Calculated properties

monoclinic C<sub>7</sub>H<sub>12</sub>O<sub>4</sub> (space group C2) by r²SCAN+rVV10 → VB1–VB2 splitting 0.04 eV
tetragonal ordered In<sub>0.4</sub>Al<sub>0.6</sub>P (space group I-4m2) by r2SCAN → bulk modulus K 82 GPa
monoclinic Ag1 Ba1 F6 Zn1 (space group C2) by r2SCAN → site-resolved magnetic moment (Ag) 0.58 μ_B
tetragonal VIr, +1% biaxial (100) strain at constant perpendicular cell length by PBEsol → calculated band-gap energy 0.00 eV
monoclinic Al1 Bi2 Br1 Cl4 Te2 (space group C2/c) by r²SCAN+rVV10 → stiffness coefficient c<sub>46</sub> -0.9 GPa
SiTe (space group Cm), holes by HSE06 + SOC → thermoelectric power at 600 K and a carrier density of 1e+18 cm⁻³ 636 uV/K, thermoelectric power at 600 K and a carrier density of 1e+19 cm⁻³ 439 uV/K, thermoelectric power at 600 K and a carrier density of 1e+20 cm⁻³ 245 uV/K, thermoelectric power at 600 K and a carrier density of 1e+21 cm⁻³ 84 uV/K
tetragonal fluorine (space group I4/m), 4 GPa by r²SCAN+D3(BJ) → calculated band-gap energy 3.38 eV
monoclinic Mg5 N8 Tc2 (space group Pm), Cu at an interstitial site by r2SCAN (remark: with one Mg atom pushed out of its site, may include the filling of a band) → Cu–host binding energy for a single guest atom 0.10 eV